Calculated properties

formula; symmetry; functional; result
CuCo(SO4)2; P2_1/c; r2SCAN+U; distance to the next valence band of its spin 0.06 eV
Zr6RuIr5; P2/m; DFT-r2SCAN; computed band gap 0.00 eV
YPtAs; P6_3/mmc; DFT-r2SCAN; mean linear thermal expansion (1000 K) 11.5 ppm/K
C11H10N2O5S; P-1; r2SCAN+rVV10 shifted to the HSE06 gap; "refractive index at long wavelengths 1.69; electronic permittivity 2.87; refractive index at 589 nm 1.72; birefringence at long wavelengths 0.201; birefringence at 589 nm 0.219; Abbe number 34"